crystal; space group; functional; result
Li2Ti2CoIrSi2; No. 115; r2SCAN; "in-plane (ab) electron effective mass 2.1 mₑ; conduction-band effective mass along c 1.3 mₑ"
lithium silver neptunium chloride (Li2AgNpCl8); No. 2; r²SCAN+rVV10; "effective mass of electrons at an angle of 11° to the crystallographic c axis 1.1 mₑ; effective mass of electrons (12° from the normal to the a–c plane) 8.0 mₑ; m_e* at 10° from a 16 mₑ"
C18H14N4O6Zn; No. 2; r²SCAN+rVV10; "electron effective mass at 16° from the b axis 2.3 mₑ; conduction-band effective mass 17° off the bc-plane normal 4.7 mₑ; electron effective mass at 9° from c* 18 mₑ"
manganese tin sulfide (MnSnS4); No. 10; r²SCAN+rVV10; "conduction-band effective mass along b 0.51 mₑ; conduction-band effective mass 12° off the bc-plane normal 0.73 mₑ; effective mass of electrons at an angle of 12° to the crystallographic c axis 1.2 mₑ"
K-Li-In-Bi compound K2LiInBi2; No. 72; r²SCAN+rVV10; "a-axis electron effective mass 0.36 mₑ; conduction-band effective mass along c 0.88 mₑ; conduction-band effective mass along b 1.0 mₑ"
sodium copper zirconium sulfide (Na2Cu2ZrS4); No. 12; r2SCAN; "conduction-band effective mass along b 0.31 mₑ; effective mass of electrons at an angle of 4° to the crystallographic c axis 0.45 mₑ; conduction-band effective mass 4° off the bc-plane normal 2.6 mₑ"
C12H12Cl2GaN; P21; r²SCAN+rVV10; "conduction-band effective mass along b 1.6 mₑ; conduction-band effective mass 6° off the bc-plane normal 10 mₑ; effective mass of electrons at an angle of 6° to the crystallographic c axis 33 mₑ"
Tl2GaTiCl6; P-1; r²SCAN+U+rVV10; "electron effective mass at 8° from [101] 1.5 mₑ; electron effective mass at 16° from [10−1] 2.8 mₑ; effective mass of electrons (16° from the normal to the a–c plane) 10 mₑ"
francium protactinium fluoride (Fr2PaF6); No. 164; r2SCAN; "in-plane (ab) electron effective mass 8.7 mₑ; conduction-band effective mass along c 6.8 mₑ"
strontium copper zinc fluoride (SrCuZn2F8); No. 65; r2SCAN; "a-axis electron effective mass 31 mₑ; conduction-band effective mass along c 35 mₑ"
C3H2KN5O5; No. 14; r²SCAN+rVV10; conduction-band effective mass 3° off the bc-plane normal 19 mₑ
rubidium thallium tungsten oxide (RbTlW2O8); No. 164; r2SCAN; "in-plane (ab) electron effective mass 6.7 mₑ; conduction-band effective mass along c 12 mₑ"